1. SnTa$_{5}$B$_{2}$ in I4/mcm, No. 140: DFT-r2SCAN absorptive part of the interband relative permittivity at 0.5 eV 33, absorptive part of the interband relative permittivity at 0.75 eV 37, absorptive part of the interband relative permittivity at 1 eV 39, absorptive part of the interband relative permittivity at 1.25 eV 30, absorptive part of the interband relative permittivity at 1.5 eV 27, absorptive part of the interband relative permittivity at 2 eV 22
2. Zr3As2P in Immm: DFT-r2SCAN absorptive part of the interband relative permittivity at 3 eV 12, absorptive part of the interband relative permittivity at 5 eV 11
3. Pt$_{2}$PdLaSi$_{2}$ in P-3m1, No. 164: DFT-r2SCAN absorptive part of the interband relative permittivity at 0.5 eV 32, absorptive part of the interband relative permittivity at 0.75 eV 43, absorptive part of the interband relative permittivity at 1 eV 27, absorptive part of the interband relative permittivity at 1.25 eV 18, absorptive part of the interband relative permittivity at 1.5 eV 16, absorptive part of the interband relative permittivity at 2 eV 11
4. GaAuGe in F-43m, No. 216: DFT-r2SCAN absorptive part of the interband relative permittivity at 3 eV 10, absorptive part of the interband relative permittivity at 5 eV 4.2